We ran r²SCAN on tetragonal TiGeO4 in I-4m2 and found that its largest squared coupling factor of the longitudinal thickness mode is 0.3 %, its maximum longitudinal piezoelectric strain coefficient is 2.0 pC/N, its piezoelectric coefficient e_33 along the direction of its maximum is 0.38 C m⁻², its largest thin-film transverse piezoelectric coefficient e31,f is 0.68 C m⁻², its maximum longitudinal piezoelectric voltage coefficient is 13.5 mV m/N and its maximum piezoelectric energy-harvesting FOM (e31,f)²/(ε_0ε_r) is 4.1 GPa. We ran r²SCAN on trigonal NaSbF6 in P312 and found that its largest squared coupling factor of the longitudinal thickness mode is 0.1 %, its maximum longitudinal piezoelectric strain coefficient is 6.7 pC/N, its piezoelectric coefficient e_33 along the direction of its maximum is 0.03 C m⁻², its largest thin-film transverse piezoelectric coefficient e31,f is 0.20 C m⁻², its maximum longitudinal piezoelectric voltage coefficient is 190.0 mV m/N and its maximum piezoelectric energy-harvesting FOM (e31,f)²/(ε_0ε_r) is 1.2 GPa. We ran r²SCAN on tetragonal TiNaKO3 in I4mm and found that its largest squared coupling factor of the longitudinal thickness mode is 2.2 %, its maximum longitudinal piezoelectric strain coefficient is 14.7 pC/N, its piezoelectric coefficient e_33 along the direction of its maximum is 0.46 C m⁻², its largest thin-film transverse piezoelectric coefficient e31,f is 0.91 C m⁻², its maximum longitudinal piezoelectric voltage coefficient is 74.2 mV m/N and its maximum piezoelectric energy-harvesting FOM (e31,f)²/(ε_0ε_r) is 3.2 GPa.